* zinc-blende CdSe (space group F-43m, cubic): LDA unit cell volume 218.6 Å³, number of formula units Z 4, volume per atom 27.33 Å³